Within DFT (PBEsol), CoRu2Fe in P4/mmm (remark: doubtful) is found to have a net moment of 0.05 μB per atom.

monoclinic Ca2GdMoO6 in P21/c, monoclinic was studied in r²SCAN+U, where its energy above hull equals 42 meV/atom and its density equals 5.42 g/cm³.

Within r²SCAN+rVV10, amorphous Hf19.2Nb8.3Zr2.6Ge1.9O68.1 (remark: a learned potential made the glass) is found to have a density of 7.367 g/cm³, a Young's modulus of 124.390 GPa, a mean coordination of the cations of 6.216, a mean bond length of 2.068 Å and a formation energy of -3.359 eV/atom.

chalcopyrite silver aluminum diselenide was studied in mBEEF, where its energy of formation equals -0.72 eV per atom.

Within r²SCAN+U, monoclinic NiO2Se in Pm, monoclinic is found to have a volume of 13.3 Å³ per atom.

Within r²SCAN+rVV10, monoclinic RbOH·3H2O in P21/c, monoclinic is found to have an energy of formation of -1.21 eV per atom.

Within DFT (r2SCAN), tetragonal GaMg in I41/a, tetragonal is found to have a net moment of 0.00 μB per atom.

tetragonal GeS2 (germanium(IV) sulfide) in I-42d, tetragonal (evaluated at temperature T = 600 K) was studied in DFT (r2SCAN), where its frequency below which heat is carried (50%) equals 51 cm-1 and its frequency below which heat is carried (90%) equals 129 cm-1.

Ba2NbSnO6 in P4/mmm was studied in DFT (r2SCAN), where its bulk modulus equals 102 GPa.

Sr3Ca2Mg in Cmmm was studied in DFT (r2SCAN), where its resistivity times mean free path along worst axis equals 32.8 ×10⁻¹⁶ Ω m².

Within r²SCAN+D3(BJ), tetragonal Nb3Se2Ta in P4mm, tetragonal is found to have a density of states within about 0.4 eV of the Fermi level of 0.533 states/eV per atom.

Within DFT (r2SCAN), monoclinic CrTe4V2 in Cm, monoclinic is found to have an electrons per atom (filled shells, Te 5p) of 4.5 and a band centre from the Fermi level (filled shells, Te 5p) of -3.07 eV.

quadruple perovskite BiMn7O12 in C2/m, monoclinic was studied in r²SCAN+U, where its states at the Fermi level per eV per atom of its element (Bi 6s) equals 0.001, its states at the Fermi level per eV per atom of its element (Bi 6p) equals 0.006, its states at the Fermi level per eV per atom of its element (Mn 3d) equals 0.20 and its states at the Fermi level per eV per atom of its element (O 2p) equals 0.091.

Cu9Ta16O48 in Fmmm was studied in r²SCAN+U, where its electrons per atom (filled shells, Cu 3d) equals 9.3, its band centre from the Fermi level (filled shells, Cu 3d) equals -4.47 eV, its electrons per atom (filled shells, Ta 5d) equals 2.3, its band centre from the Fermi level (filled shells, Ta 5d) equals -5.98 eV, its electrons per atom (filled shells, O 2p) equals 4.9 and its band centre from the Fermi level (filled shells, O 2p) equals -4.72 eV.

Within DFT (r2SCAN), triclinic La4O12Ti3 in P-1, triclinic is found to have a mean electron mass of 1.10 electron masses.

Within r²SCAN+U, tetragonal CrGeO6Sn in P42nm, tetragonal is found to have an electrons per atom (filled shells, Ge 4s) of 0.6, a band centre from the valence band top (filled shells, Ge 4s) of -8.23 eV, an electrons per atom (filled shells, Ge 4p) of 0.9, a band centre from the valence band top (filled shells, Ge 4p) of -5.17 eV, an electrons per atom (filled shells, O 2p) of 5.0 and a band centre from the valence band top (filled shells, O 2p) of -3.20 eV.

FrNH2 in P21/m was studied in DFT (r2SCAN), where its field gradient Vzz (H) equals 3.82 ×10²¹ V/m², its field gradient's asymmetry (H) equals 0.12, its quadrupole coupling size (H) equals 0.264 MHz and its highest NQR line (H) equals 0.206 MHz.

orthorhombic Mn2Pd8Te in Immm, orthorhombic was studied in DFT (r2SCAN), where its states at the Fermi level per eV per atom of its element (Mn 3d) equals 0.13, its states at the Fermi level per eV per atom of its element (Pd 4d) equals 0.26, its states at the Fermi level per eV per atom of its element (Te 5s) equals 0.042 and its states at the Fermi level per eV per atom of its element (Te 5p) equals 0.55.

monoclinic Br3FrZn in C2/m, monoclinic was studied in r²SCAN+rVV10, where its electron density of states mass equals 0.34 m_e, its effective density of conduction states at 300 K equals 4.9e+18 per cm³, its distance to the next conduction band equals 1.02 eV, its hole mass equals 1.7 m_e, its hole density of states mass equals 2.2 m_e and its effective density of valence states at 300 K equals 8.1e+19 per cm³.

Within r²SCAN with HSE06 band edges, a vacancy on the bismuth sublattice (V_Bi) in low-temperature monoclinic barium bismuthate in P21/c, monoclinic (Wyck. 2d, x/a = 0.5, y/b = 0, z/c = 0.5) (remark: further charges may be stable) is found to have a transition level above valence band (+3/+1) of 0.44 eV, a transition level below conduction band (+3/+1) of 0.26 eV, a transition level above valence band (+1/0) of 0.70 eV and a transition level below conduction band (+1/0) of 0.00 eV.

monoclinic CaF6S in C2/m, monoclinic was studied in DFT (r2SCAN), where its density equals 2.519 g/cm³, its mean distance to the nearest neighbour equals 1.901 Å, its lattice constant b equals 5.817 Å, its β of the conventional cell equals 124.0 ° and its mean distance from the S site to its 6 nearest neighbours equals 1.850 Å.

Cd(VO)2(PO4)2 in P21/c was studied in r²SCAN+U, where its magnetisation equals 0.13 T.

orthorhombic CuKSc2Se4 in Cmcm, orthorhombic was studied in hybrid DFT (HSE06), where its theoretical band gap equals 1.46 eV.

Within r²SCAN+U, tetragonal NiO4SrY in I4mm, tetragonal is found to have a colour CIELAB (L*) of 38, a colour CIELAB (a*) of 4, a colour CIELAB (b*) of -8 and a colour CIELAB (C*) of 10.

Within hybrid DFT (HSE06), monoclinic CsH2N in Cm, monoclinic is found to have a theoretical band gap of 3.08 eV.

tetragonal Au2Sn in I4/mmm, tetragonal was studied in PET-OMAD-S (machine-learned potential), where its shear modulus (Hill average) equals 16.17 GPa, its Young's modulus (Hill average) equals 46.14 GPa, its elastic constant C11 equals 104.8 GPa, its elastic constant C12 equals 97.53 GPa, its elastic constant C13 equals 99.57 GPa and its elastic constant C33 equals 178.9 GPa.

the Pmc21 InGaN2(100) [wurtzite (11-20)]/P-3m1 Mg3Nb6O11(0001) interface was studied in r²SCAN+rVV10 with HSE06 band edges, where its valence offset (film less substrate) equals -1.35 eV and its conduction offset (film less substrate) equals -0.93 eV.

YbMg in Pm-3m was studied in DFT (r2SCAN), where its theoretical band gap with spin-orbit coupling equals 0.00 eV.

MoP in Pnma was studied in DFT (r2SCAN), where its unscreened plasma energy of free electrons equals 3.42 eV, its least unscreened plasma energy over polarisations equals 2.64 eV, its lowest plasmon equals 22.86 eV, its sunlight absorbed by an opaque piece equals 45 %, its daylight through a 10 nm film equals 23 % and its width of hyperbolic range equals 0.00 eV.

cubic Al3CHf3 in Fd-3m, cubic was studied in DFT (r2SCAN), where its net moment equals 0.00 μB per atom.

orthorhombic CsIrS3U in Cmcm, orthorhombic was studied in r²SCAN+rVV10, where its volume equals 24.6 Å³ per atom.

Within DFT (r2SCAN), monoclinic Ni2Rh6V in C2/m, monoclinic is found to have a states at the Fermi level per eV per atom of its element (V 3d) of 0.72, a states at the Fermi level per eV per atom of its element (Ni 3d) of 1.19 and a states at the Fermi level per eV per atom of its element (Rh 4d) of 1.07.